Computed values

amorphous GaGeSe (atomic ratio Ga:Ge:Se = 26:28:46) by r2SCAN with HSE06's shift (remark: a learned potential made the glass) => real part of the refractive index at 1550 nm 3.336
amorphous GePSe (atomic ratio Ge:P:Se = 36:11:53) by r2SCAN with HSE06's shift (remark: a learned potential made the glass) => real part of the refractive index at 1550 nm 2.925
amorphous Ge2Se3 by r2SCAN with HSE06's shift (remark: a learned potential made the glass) => real part of the refractive index at 1550 nm 2.819
amorphous GeSeS (atomic ratio Ge:Se:S = 19:51:30) by r2SCAN with HSE06's shift (remark: a learned potential made the glass) => real part of the refractive index at 1550 nm 2.350
amorphous GeSiTeSe (atomic ratio Ge:Si:Te:Se = 8:8:9:75) by r2SCAN with HSE06's shift (remark: a learned potential made the glass) => real part of the refractive index at 1550 nm 2.610
amorphous SbTe (atomic ratio Sb:Te = 55:45) by r2SCAN with HSE06's shift (remark: a learned potential made the glass) => real part of the refractive index at 1550 nm 5.836
amorphous GeSbTe (atomic ratio Ge:Sb:Te = 38:28:34) by r2SCAN with HSE06's shift (remark: a learned potential made the glass) => real part of the refractive index at 1550 nm 5.316